Ba3ZnNb2O9 [#164] by DFT (r2SCAN) → ρ_calc 6.50 g/cm³, energy relative to competing phases -24 meV per atom, atomization energy per atom 6.08 eV per atom; vs measured: density 6.511 g/cm³ (1:2 ordered hexagonal perovskite, theoretical density from lattice parameters)